Simulation summary

| formula | space group | system | theory | surface IP (DD-RSH-CAM) [eV] | surface EA (DD-RSH-CAM) [eV] |
|---|---|---|---|---|---|
| AgCd2AlS4 | Pmn21 | (110) surface, against: CdS | DD-RSH-CAM, as a correction to r²SCAN | 7.21 | 3.91 |